Simulation summary

When WNiPt6 (I4/mmm) is calculated with DFT-r2SCAN, the cell volume V is 236.2 Å³ and the number of atoms in the cell is 16.
We ran PET-MAD-S 1.6 (machine-learned potential) on PbZn4S5 (I-4m2) and found that its cell volume V is 442.1 Å³ and its number of atoms in the cell is 20.
We ran PET-OMAD-S (machine-learned potential) on NiPtAl2 (P4/mmm) and found that its cell volume V (Z = 1) is 52.54 Å³.
We ran DFT-PBEsol on ZrNi2As2 (I4/mmm) and found that its cell volume V is 147.0 Å³ and its number of atoms in the cell is 10.
We ran PET-OMat-S (machine-learned potential) on PbGe3SSe3 (Cm) and found that its cell volume V is 402.1 Å³ and its number of formula units Z is 2.
We ran r2SCAN+U on Cs4CoTiO6 (Amm2) and found that its cell volume V (Z = 2) is 551.3 Å³.
We ran DFT-PBEsol on Rb2Co2NiS4 (Fmmm) and found that its cell volume V (36 atoms) is 769.6 Å³.
When Zr2PtPdSi2 (P-6m2) is calculated with DFT-PBEsol, the cell volume V (6 atoms) is 99.74 Å³.